{"compound": "Mg2NiCu", "space_group": "Fm-3m", "method": "r2SCAN", "volume of the conventional unit cell [Å³]": 230.6, "number of atoms in the cell": 16, "volume per atom [Å³]": 14.41}
{"compound": "Ba3NiCu2", "space_group": "Cmcm", "method": "r2SCAN", "conventional cell volume (24 atoms) [Å³]": 800.4}